First-principles data

Gd$_3$MoO$_7$ (Pnma, No. 62)
functional: r2SCAN+U
theoretical energy band gap: 1.24 eV

CsCdGaBr4 (P21/m)
functional: hybrid DFT (HSE06)
theoretical energy band gap: 3.64 eV

Ag$_2$ZnCl$_4$ (I-42m, No. 121)
functional: DFT (r2SCAN)
theoretical energy band gap: 2.85 eV

C$_{16}$H$_{12}$O (P-1, No. 2)
functional: hybrid DFT (HSE06)
theoretical energy band gap: 3.86 eV

phenanthrene (C$_{14}$H$_{10}$), under 6 GPa pressure
functional: r2SCAN+D3(BJ)
theoretical energy band gap: 2.52 eV

Y$_2$MnNi$_4$Sb$_3$ (P-4m2, No. 115)
functional: hybrid DFT (HSE06)
theoretical energy band gap: 0.00 eV

NH$_6$AsO$_4$ (I-42d, No. 122)
functional: hybrid DFT (HSE06)
theoretical energy band gap: 6.18 eV

C$_{14}$H$_{14}$N$_4$O$_6$ (P-1, No. 2), under 1 GPa pressure
functional: r2SCAN+D3(BJ)
theoretical energy band gap: 2.22 eV

Na$_2$TlPmI$_6$ (R3, No. 146)
functional: r2SCAN+rVV10
remark: 4f levels left out
theoretical energy band gap: 3.15 eV

SrMg$_2$Ti$_2$O$_7$ (Imm2, No. 44)
functional: GW (G₀W₀@PBE)
theoretical energy band gap: 4.08 eV

Sc2AuAl (P4/mmm)
functional: hybrid DFT (HSE06)
theoretical energy band gap: 0.00 eV

B$_7$NP$_6$ (I-4m2, No. 119)
functional: GW (G₀W₀@r2SCAN)
theoretical energy band gap: 1.33 eV

BiGaSeO$_6$ (P312, No. 149), in the BiGaTeO$_6$ lattice
functional: HLE17
theoretical energy band gap: 1.84 eV

Cs$_3$Rb$_3$Te$_2$Se$_4$ (P-62m, No. 189)
functional: hybrid DFT (HSE06)
theoretical energy band gap: 1.45 eV

Dy$_3$SbO$_3$ (C2/m, No. 12)
functional: hybrid DFT (HSE06)
remark: 4f levels left out
theoretical energy band gap: 0.93 eV

Ca3Zn2Ga (P4/mmm), (110) surface, 7.6 Å film
functional: DFT-LDA
theoretical energy band gap: 0.00 eV